Calculated properties

Ag₅Zn₂Ga₂ (P-1, No. 2)
functional: r²SCAN
ħω_p: 6.97 eV
r.m.s. Fermi speed: 10.5 ×10⁵ m/s
electrical resistivity times electron MFP: 11.4 ×10⁻¹⁶ Ω m²
minimum unscreened plasma frequency: 6.43 eV
Drude plasma energy (maximum over directions): 7.66 eV
figure of merit ρλ along the optimal transport axis: 9.36 ×10⁻¹⁶ Ω m²

LaSe(100) deposited on BaSiF₆(10-10)
functional: r²SCAN+rVV10
shortest distance across the interface: 2.67 Å
interfacial dipole shift: 0.0601 eV

Na₅Y₄Si₄O₁₆F (I-4, No. 82)
functional: HSE
calculated minimum direct band gap: 6.73 eV
calculated E_g (with SOC): 6.69 eV

ZnO(0001)–Nb₅Si₃ interface
functional: r²SCAN with HSE06 band edges
remark: this method failed its lab check
n-type barrier height: -0.77 eV
p-type barrier height: 3.27 eV

NaBeAs (P4/nmm)
functional: GGA-PBEsol
Debye temperature from elastic wave velocities: 388.9 K

Ag2BeSiSe4 (I-4), electrons
functional: HSE06 with spin–orbit coupling
Seebeck coefficient at 900 K and a carrier concentration of 1e+18 cm⁻³: -422 uV/K
Seebeck coefficient at 900 K and a carrier concentration of 1e+19 cm⁻³: -233 uV/K
Seebeck coefficient at 900 K and a carrier concentration of 1e+20 cm⁻³: -101 uV/K

brannerite-type zinc metavanadate (C2/m, No. 12), Cl substituting for O (Cl_O), Wyckoff position 4i (0.35, 0, 0.89), at the chemical potential limit that most favours the defect
functional: r²SCAN with HSE06 band edges
defect formation energy ΔH_D,q (q = +1, E_F = E_V): -1.23 eV
defect formation energy ΔH_D,q (q = 0, E_F = E_V): 1.18 eV

Ti2Al3Pt3 (R-3m), 1 + 1 superlattice
functional: PET-OMat-S (machine-learned potential)
E_form: -0.75 eV per atom

Fe₂Ir (Cmcm, No. 63)
functional: r²SCAN
logarithmic volume derivative of the magnetic moment: 0.41
B: 223 GPa

BaZnMnF6 (P312)
functional: r²SCAN+U
net magnetic moment μ: 0.56 Bohr magnetons per atom

SrZn3Ti4O12 (Im-3)
functional: r²SCAN shifted to the HSE06 gap
direct absorption onset at α = 10 μm⁻¹: 3.89 eV
α_direct at λ = 589 nm: 0.00 per μm
limiting efficiency of a 0.5-micrometre-thick solar cell based on the direct absorption spectrum: 0.5 %

Mg₂NbN₃ (Cmce, No. 64)
functional: PET-OMat-S (machine-learned potential)
lowest zone-centre optic mode frequency (negative when imaginary): -158.2 cm^-1